First-principles data

When hexagonal Mg3AlB8 (No. 191) is calculated with r²SCAN, the elastic shear modulus is 132 GPa, the Young's modulus of elasticity is 312 GPa, the Poisson's ratio (μ) is 0.18, the ρ is 2.80 g/cm3, the inverse volume compressibility is 160 GPa and the universal elastic anisotropy (A_U) is 2.0.
When V2MnPd9 (P4/mmm) is calculated with r²SCAN, the elastic shear modulus is 69.2 GPa, the Young's modulus of elasticity is 183 GPa, the Poisson's ratio (μ) is 0.32, the ρ is 10.5 g/cm3, the inverse volume compressibility is 174 GPa and the universal elastic anisotropy (A_U) is 1.2.
When Zr3Mn2Ni (P4/mmm) is calculated with r²SCAN, the elastic shear modulus is 47.4 GPa, the Young's modulus of elasticity is 123 GPa, the Poisson's ratio (μ) is 0.29, the ρ is 6.80 g/cm3, the inverse volume compressibility is 98.3 GPa and the universal elastic anisotropy (A_U) is 0.44.
When hexagonal CaW4Ru45Os6 (No. 187) is calculated with r²SCAN, the elastic shear modulus is 186 GPa and the Young's modulus of elasticity is 470 GPa.
We ran r2SCAN+rVV10 on C12H14CuN4O4 (P21) and found that its elastic shear modulus is 5.4 GPa, its Young's modulus of elasticity is 14.5 GPa, its Poisson's ratio (μ) is 0.34, its ρ is 1.72 g/cm3, its inverse volume compressibility is 10.7 GPa and its universal elastic anisotropy (A_U) is 4.0.
We ran r²SCAN on Sc2WMn3 (C2/m) and found that its elastic shear modulus is 50.7 GPa, its Young's modulus of elasticity is 125 GPa, its Poisson's ratio (μ) is 0.24, its ρ is 7.24 g/cm3, its inverse volume compressibility is 79.1 GPa and its universal elastic anisotropy (A_U) is 0.19.
We ran r²SCAN on IrPtCuGa (F-43m) and found that its elastic shear modulus is 71.8 GPa, its Young's modulus of elasticity is 195 GPa, its Poisson's ratio (μ) is 0.36, its ρ is 15.9 g/cm3, its inverse volume compressibility is 236 GPa and its universal elastic anisotropy (A_U) is 1.7.
When triclinic Bi6Ti3MoO18 (No. 1) is calculated with r²SCAN, the elastic shear modulus is 49.2 GPa, the Young's modulus of elasticity is 120 GPa, the Poisson's ratio (μ) is 0.22, the ρ is 8.04 g/cm3, the inverse volume compressibility is 70.8 GPa and the universal elastic anisotropy (A_U) is 0.69.
When tetragonal SmRu4Sn6 (No. 121) is calculated with r²SCAN, the elastic shear modulus is 63.7 GPa, the Young's modulus of elasticity is 164 GPa, the Poisson's ratio (μ) is 0.29, the ρ is 9.06 g/cm3, the inverse volume compressibility is 130 GPa and the universal elastic anisotropy (A_U) is 0.05.
When tetragonal Ba2CuTe2F2 (No. 115) is calculated with r2SCAN+rVV10, the elastic shear modulus is 24.2 GPa, the Young's modulus of elasticity is 62.3 GPa, the Poisson's ratio (μ) is 0.29, the ρ is 6.01 g/cm3, the inverse volume compressibility is 46.9 GPa and the universal elastic anisotropy (A_U) is 1.2.
We ran r²SCAN on tetragonal Ni2PtGe (No. 140) and found that its elastic shear modulus is 71.3 GPa, its Young's modulus of elasticity is 192 GPa, its Poisson's ratio (μ) is 0.35, its ρ is 12.7 g/cm3, its inverse volume compressibility is 208 GPa and its universal elastic anisotropy (A_U) is 0.61.
We ran r2SCAN+rVV10 on orthorhombic Cd2GaSbS2 (No. 36) and found that its elastic shear modulus is 21 GPa and its Young's modulus of elasticity is 57 GPa.